r2SCAN gives Pd2GeO6 (Pnnm) an energy offset between the first and second valence bands of 0.00 eV.
r2SCAN+rVV10 predicts that Sr5Si2As6 (Pbam) has an energy offset between the first and second valence bands of 0.00 eV.
r2SCAN predicts that HfLaO2N (I2_12_12_1) has an energy offset between the first and second valence bands of 0.46 eV.
r2SCAN+rVV10 predicts that C8H8Br2F2 (P2_1/c) has an energy offset between the first and second valence bands of 0.00 eV.
r2SCAN predicts that AgPN2 (I-42d) has an energy offset between the first and second valence bands of 0.13 eV.
r2SCAN+rVV10 predicts that Hg2KO2I (P6_222) has an energy offset between the first and second valence bands of 0.03 eV.
r2SCAN+rVV10 predicts that CsK2HgCl5 (Immm) has an energy offset between the first and second valence bands of 0.29 eV.
r2SCAN+rVV10 gives Sr11InSb9 (Iba2) an energy offset between the first and second valence bands of 0.12 eV.